First-principles data

Ag2Al2Se3Te [C2], -3% biaxial strain in the (001) plane by PBEsol → softest optical mode frequency at q = 0 (negative if unstable) 10.38 cm-1
C₅H₅N₅O [P2₁/c] by r²SCAN+rVV10 → Vzz(O) -12.3 ×10²¹ V/m², η of the EFG at O 0.85, size of the O NMR quadrupolar coupling CQ 7.63 MHz, O NQR frequency ν_NQR (highest line) 2.07 MHz
FeNi₁₂In₃ [P4/mmm] by r²SCAN → electronic DOS at the Fermi energy 0.58 per eV per atom
CuCr₂O₄ [I4₁/amd], at a temperature of 300 K by r²SCAN+U → phonon thermal conductivity in the a direction inside one 100 nm grain 4.6 W/m-K, κL ∥ b (within one 100 nm grain) 4.6 W/m-K, lattice thermal conductivity along the c axis within a single 100 nm grain 3.8 W/m-K
Mg2V3S5 [C2/m] by r²SCAN → volume 17 A^3/atom
CaAl₂C₂ [P3̄m1] by r²SCAN → highest polar longitudinal optical phonon frequency 757 cm-1
GaH₄Br [P1] by r²SCAN+rVV10 → Vzz(Ga) 6.00 ×10²¹ V/m², η of the EFG at Ga 0.55, size of the Ga NMR quadrupolar coupling CQ 24.8 MHz, Ga NQR frequency ν_NQR (highest line) 13.0 MHz, Vzz(Br) -8.94 ×10²¹ V/m², η of the EFG at Br 0.12
C₃₀H₂₂Co₂N₄O₁₀ [P1̄] by r²SCAN+rVV10 → magnetic moment 0.0 Bohr magnetons per atom